| compound | symmetry | system | method | remark | total magnetic moment per atom [μB/atom] |
|---|---|---|---|---|---|
| PbPa2F11 | Ibam | - | r²SCAN | - | 0.07 |
| Co6Ir | R-3, #148 | - | r²SCAN | - | 1.75 |
| PbTi2NbO6 | Fm-3m, #225 | P = 8 GPa | optB86b-vdW | doubtful: a missing or small moment may come from starting with too little spin, or none | 0.00 |
| Y3Rh8Pd | R3m, #160 | - | r²SCAN | - | 0.05 |
| ZnBe2Se3 | P31, #144 | - | r2SCAN+rVV10 | - | 0.00 |
| CaRuO4 | I41/a, #88 | biaxially strained by -1% in the (001) plane | PBEsol+SOC | - | 0.00 |
| MgVSe2 | Pmma, #51 | - | r2SCAN+rVV10 | - | 0.00 |
| BaIn2Bi2 | R-3m, #166 | - | r2SCAN+rVV10 | - | 0.00 |
| Y4PdIn3 | P4/mmm, #123 | - | r²SCAN | - | 0.00 |
| Ta2Ti2MoP5 | P-6m2 | - | LDA+SOC | - | 0.00 |
| CsCl-type CuBe | - | - | r2SCAN+rVV10 | - | 0.00 |
| Sr3FeNb2O9 | P-1, #2 | - | r2SCAN+U | - | 0.00 |
| ZnGaAlO4 | P4122, #91 | - | r²SCAN | - | 0.00 |
| PbTaS3 | Pnma, #62 | - | r²SCAN | - | 0.00 |
| CdPa2NpO8 | I-4m2 | - | r²SCAN | - | 0.00 |
| SrNiO2 | Cmcm, #63 | - | HSE06 | - | 0.50 |